{"compound": "AlScMg₁₂Li₂O₁₆", "space_group": "R-3m, No. 166", "method": "DFT-r2SCAN", "dn_avg/dP [10⁻³ per GPa]": -0.97, "maximum stress-optic coefficient [per TPa]": 2.54, "max. AOFM for longitudinal acoustic waves [10⁻¹⁵ s³/kg]": 0.28, "max. Brillouin FOM (n⁷p²/ρv) [10⁻⁹ m² s/kg]": 0}